First-principles data

formula, space group, method, result
ZnIn2S4, C2, PBEsol, unit cell volume 326.5 Å³; number of formula units Z 2; volume per atom 23.32 Å³
ZnInTe, P-3m1, r2SCAN+rVV10, volume of the conventional unit cell 186.2 Å³; number of atoms in the cell 6
HgZn34PtTe36, Cm, r2SCAN+rVV10, unit cell volume 4065 Å³; number of atoms in the cell 144
WNi2, Immm, r2SCAN, unit cell volume (6 atoms) 72.54 Å³; volume per atom 12.09 Å³